[r2SCAN+U+rVV10] MgNi(OH)2Cl2 (P3m1, No. 156): effective density of valence states at 300 K = 1.5e+20 per cm³, distance to the next valence band of its spin = 0.00 eV, distance to the valence top of the other spin = 0.13 eV